First-principles data

## Zr2PdGa in P4/mmm
r2SCAN results
volume of the conventional unit cell (Z = 1): 73.36 Å³
volume per atom: 18.34 Å³

## GeI2 in R-3m
r2SCAN+rVV10 results
cell volume V (hexagonal axes): 959.5 Å³
number of formula units Z: 9
volume per atom: 35.54 Å³

## ordered Ge0.5Sn0.5O2 in Cmmm
LDA results
volume of the unit cell: 126.5 Å³
number of atoms in the cell: 12
volume per atom: 10.54 Å³

## Pb3MgSe4 in R-3m
HSE06 results
volume of the conventional unit cell (hexagonal axes): 649.3 Å³
number of formula units Z: 3

## ScGaAl2Se6 in R3
PBEsol results
unit cell volume (hexagonal axes, Z = 3): 643.7 Å³

## CuAu-I ordered InGaAs2 in P-4m2
PET-OMat-S (machine-learned potential) results
unit cell volume: 106.7 Å³
number of atoms in the cell: 4

## ordered Mg0.5Cd0.5SnSb2 in I-4
PBEsol+D3(BJ) results
unit-cell volume (16 atoms): 530.3 Å³

## Ag7In in Fmmm
r2SCAN+SOC results
unit cell volume: 568.7 Å³
number of formula units Z: 4